Computed values

BeInAlTe<sub>4</sub> in I-4
functional: r²SCAN+rVV10
net moment: 0.00 μB per atom

FeCo2Ir5 in C2/m
functional: DFT-r2SCAN
net moment: 0.00 μB per atom

In3W in Fm-3m
functional: DFT-PBEsol
density of states within about 0.4 eV of the Fermi level: 1.040 states/eV per atom
highest zone-centre vibration of the computed cell: 125.7 cm⁻¹

kesterite copper zinc silicon sulfide, temperature: 300, bands: hse06, carriers: holes, doping: 19
functional: strained cells' levels (r²SCAN, without spin-orbit coupling)
holes' deformation potential: 0.9 eV